Simulation summary

Ir<sub>4</sub>InTe<sub>8</sub> [F-43m] by r2SCAN+rVV10 -> ε<sub>2</sub>^inter(3 eV) 12, ε<sub>2</sub>^inter(5 eV) 10
Heusler MnFe<sub>2</sub>Si(110) surface by DFT-r2SCAN -> work function Φ 4.71 eV
nowackiite (Zn<sub>3</sub>Cu<sub>6</sub>As<sub>4</sub>S<sub>12</sub>), (11-20) surface plane, As-terminated, with S and ZnS beneath, from the bulk band edges by DFT-HSE06 -> surface electron affinity (EA) 3.92 eV
Pd<sub>3</sub>BiO<sub>6</sub> [Cmmm] by DFT-r2SCAN (remark: metallic, and in good metals electrons carry most of the heat) -> Pugh's ductility index (B/G) 3.17, longitudinal sound velocity v<sub>L</sub> 5.63 km s⁻¹, S-wave velocity V<sub>S</sub> 2.66 km s⁻¹, mean acoustic wave velocity 2.99 km s⁻¹, θ<sub>D</sub> 385 K, minimum lattice contribution to the thermal conductivity 1.1 W/(m K)
ZnPd<sub>2</sub>Si<sub>2</sub> [C2/m] by DFT-r2SCAN -> avg. Im ε<sub>inter</sub> for λ from 800 to 2500 nm 14
NaP<sub>15</sub> [P-1], C replacing P, Wyckoff 2i, at 0.02 0.44 0.34 in direct coordinates by r2SCAN+rVV10 with HSE06 band edges -> charge-state transition level (0/-1) referenced to the VBM 0.59 eV, charge-state transition level (0/-1) under the CBM 1.45 eV
CuAlTe2 [Pm] by r2SCAN + spin-orbit coupling (remark: The undoped crystal's own electrons and holes change the coefficient by 10 μV/K or more up to 10¹⁸ per cm³ at 900 K, and the second set's often at heavier doping and lower temperature too. Those values hang on the gap, and on giving electrons and holes the same relaxation time. r2SCAN usually makes a gap too narrow. HSE06 gives these bands a gap of 1.30 eV) -> S (undoped, highest-σ direction, 600 K) 209 μV/K, S (undoped, highest-σ direction, 900 K) 68 μV/K, intrinsic S at T = 600 K along the principal axis with the second-largest σ -466 μV/K, intrinsic S at T = 900 K along the principal axis with the second-largest σ -318 μV/K, undoped Seebeck coefficient along the third-best conducting direction at 600 K -182 μV/K, undoped Seebeck coefficient along the third-best conducting direction at 900 K -167 μV/K
AgMg3Cl8 [C2/m] by r2SCAN+rVV10 -> average partial charge on silver by Bader partitioning 0.84 e, average partial charge on magnesium by Bader partitioning 1.74 e, average partial charge on chlorine by Bader partitioning -0.76 e
interface between Co(0001) and cubic perovskite-structured KMgF<sub>3</sub>(110) by r2SCAN+rVV10 (remark: this method failed a lab check: a work of adhesion's change between two substrates) -> interface separation energy 0.600 J/m^2, W<sub>adh</sub> (upper limit 2 × metal surface energy) 0.601 J/m^2, contact angle θ 140 degrees
Cu<sub>2</sub>BiO<sub>4</sub> [Fddd] by DFT-r2SCAN -> magnetisation μ<sub>0M</sub> 0.13 T
C<sub>2</sub>Cl<sub>4</sub>N<sub>3</sub>P [Cmcm], under biaxial strain of +1% in the (001) plane by rVV10 -> hole effective mass m<sub>h</sub>* harmonically averaged over directions 1.819 m0, E<sub>strain</sub> 0.473 meV atom⁻¹, average of the two in-plane principal stresses (tension taken as positive) 0.381 GPa
GaNiZr [P-62m] by DFT-r2SCAN -> net spin moment 0.00 μ_B/atom
ZrGe<sub>2</sub>O<sub>6</sub> [P4<sub>2</sub>/mnm], temperature: 300, grain: 20 by Boltzmann equation in r2SCAN+rVV10 -> average κ<sub>L</sub> at 300 K (BTE, r2SCAN) 9.89 W/(m K), r2SCAN BTE phonon thermal conductivity κ<sub>ph</sub> in the direction of poorest heat conduction at 300 K 9.15 W/(m K), highest-to-lowest directional ratio of lattice thermal conductivity κ<sub>l</sub> at 300 K obtained by solving the BTE with r2SCAN force constants 1.24, average relative linewidth ⟨Γ/ω⟩ at 300 K from the r2SCAN phonon Boltzmann equation 2.22 %, proportion of κ<sub>L</sub> due to wave-like phonon tunnelling at 300 K (Boltzmann equation, r2SCAN) 7.84 %, average lattice thermal conductivity at 300 K for a grain size of 20 nm (r2SCAN+rVV10) 5.398 W/(m K)
Cr2RhWO8 [Cmmm] by r2SCAN+U -> elastic shear modulus 110 GPa, Young's modulus E 286 GPa, ν 0.30, density ρ 6.91 g cm⁻³, bulk modulus (K) 234 GPa, A<sub>U</sub> 1.8
Pd<sub>3</sub>NiTiZr<sub>2</sub>As<sub>4</sub> [Pm] by DFT-r2SCAN -> elastic constant C<sub>44</sub> 58.6 GPa, elastic constant C<sub>55</sub> 54.2 GPa, elastic constant C<sub>66</sub> 72.2 GPa, elastic constant C<sub>15</sub> 0.6 GPa, elastic constant C<sub>25</sub> -3.3 GPa, elastic constant C<sub>35</sub> -6.9 GPa
L10 VIr [P4/mmm] by DFT-PBEsol -> electronic DOS in a window of about ±0.2 eV centered on the Fermi energy 1.077 states/eV per atom, average v<sub>F</sub> 4.528 10⁵ m/s
HfSe<sub>3</sub>(001)/BaO(100) by r2SCAN+rVV10 with HSE06 band edges -> band offset VBM(HfSe<sub>3</sub>) − VBM(BaO) -0.0439 eV, band offset CBM(HfSe<sub>3</sub>) − CBM(BaO) -2.44 eV
Sn<sub>9</sub>Y<sub>2</sub>Sr [P4/mmm] by DFT-r2SCAN -> volume 26.7 Å^3/atom
Sr3Pd2O6 [C2/c] by DFT-r2SCAN -> highest LO frequency of the IR-active modes 617 1/cm
Rh<sub>3</sub>YSi<sub>2</sub> [P6/mmm] by HSE06 + spin-orbit coupling -> Seebeck tensor component S<sub>aa</sub> at 300 K without doping -10 μV/K, Seebeck tensor component S<sub>aa</sub> at 600 K without doping -16 μV/K, Seebeck tensor component S<sub>aa</sub> at 900 K without doping -21 μV/K, thermopower S (undoped, c direction, 300 K) -1 μV/K, thermopower S (undoped, c direction, 600 K) -2 μV/K, thermopower S (undoped, c direction, 900 K) -2 μV/K
GaLiGe [P6<sub>3</sub>mc] by DFT-r2SCAN -> absorptance averaged over the solar spectrum in the opaque limit 49 %, daylight transmittance of a 10 nm film 13 %, hyperbolic spectral bandwidth Δ(ħω) 0.00 eV, avg. Im ε<sub>inter</sub> for λ from 800 to 2500 nm 4.4
Ni<sub>4</sub>TiZrTe<sub>6</sub> [Pm] by DFT-HSE06 -> calculated electronic band gap 0.00 eV
Ir<sub>2</sub>Zr<sub>2</sub>SbAs [Pm] by DFT-r2SCAN -> energy above the hull (EAH) 16 meV atom⁻¹, cohesion energy 6.24 eV per atom, density ρ 10.48 g cm⁻³, heat of formation with spin-orbit effects included -1.056 eV per atom
VTiSr<sub>2</sub>O<sub>6</sub> [I4/mmm] by r2SCAN+U -> volume 11.7 Å^3/atom